Computed values

Hf5Zn3 (P4/mmm)
functional: r²SCAN+rVV10
shear modulus: 60 GPa
Young's modulus (Y): 156 GPa

Sr2Ag2Zn (C2/m)
functional: r²SCAN
mean Bader atomic volume of strontium: 22.2 Å³
mean Bader atomic volume of silver: 34.6 Å³
mean Bader atomic volume of zinc: 23.9 Å³